Simulation summary

crystal & symmetry & functional & result \\
\hline
YLuNi2Sb2 & P-4m2 & PBEsol & volume of the unit cell (6 atoms) 120.8 Å³ \\
HfZr2TiS4O4 & C2 & MACE-MPA-0+D3(BJ) (machine-learned potential) & volume of the unit cell 410.6 Å³; number of formula units Z 2; volume per atom 17.11 Å³ \\
Y3Pd3Ga8 & Immm & r²SCAN & volume of the unit cell 505.4 Å³; number of formula units Z 2 \\
Sr2La2P3H & R-3m & HSE06 & volume of the unit cell (hexagonal axes) 649.9 Å³; number of formula units Z 3; volume per atom 27.08 Å³ \\
CoCrBr4 & P21212 & r2SCAN+U+rVV10 & volume of the unit cell 302.3 Å³; number of atoms in the cell 12 \\
KLu2NbO6 & R3 & PBEsol & volume of the unit cell (hexagonal axes) 416.3 Å³; number of atoms in the cell 30 \\
uranium arsenide & R-3m & r²SCAN & volume of the unit cell (hexagonal axes, 6 atoms) 154.1 Å³; volume per atom 25.68 Å³ \\
ZnZrPd2 & P63/mmc & PET-OMAD-S (machine-learned potential) & volume of the unit cell 132.8 Å³; number of atoms in the cell 8 \\
AgCuAu2Sn2 & Immm & r²SCAN & volume of the unit cell (12 atoms) 230.7 Å³; volume per atom 19.22 Å³ \\
NiAu5In4 & C2/m & r²SCAN & volume of the unit cell (20 atoms) 407.7 Å³ \\
CdGePBi & I212121 & PET-OMat-S (machine-learned potential) & volume of the unit cell (16 atoms) 465.0 Å³ \\
RuNbO4 & Cmmm & MACE-MPA-0 (machine-learned potential) & volume of the unit cell 140.0 Å³; number of formula units Z 2 \\
WTiN & C2/m & PBEsol & volume of the unit cell (12 atoms) 142.7 Å³ \\
MgAg2SiTe4 & I-4 & PBEsol & volume of the unit cell 485.5 Å³; number of atoms in the cell 16 \\
BiSbS & Pmmn & r2SCAN+rVV10 & volume of the unit cell 167.8 Å³; number of atoms in the cell 6 \\
AlGaP2O8 & C2 & r²SCAN & volume of the unit cell 342.4 Å³; number of formula units Z 2 \\
CsTi3Sb5 & P6/mmm & PBE & volume of the unit cell (9 atoms) 274.3 Å³ \\
rock-salt SnS & Fm-3m & AM05 & volume of the unit cell 194.7 Å³; number of formula units Z 4 \\
Ba2ZrSnO6 & P4/mmm & PBEsol & volume of the unit cell 144.3 Å³; number of formula units Z 1 \\
EuUBr6 & C2/c & r2SCAN+rVV10 & volume of the unit cell (Z = 4) 1184 Å³ \\
cinnabar CdTe & P3121 & PBEsol & volume of the unit cell (6 atoms) 182.2 Å³ \\
AgInAl4Se8 & C2 & r²SCAN & volume of the unit cell 721.8 Å³; number of formula units Z 2; volume per atom 25.78 Å³ \\
MgGaSbSe & Pmm2 & r2SCAN+rVV10 & volume of the unit cell 329.6 Å³; number of formula units Z 3; volume per atom 27.47 Å³ \\
calcium chloride & Pa-3 & r²SCAN & volume of the unit cell 310.6 Å³; number of formula units Z 4 \\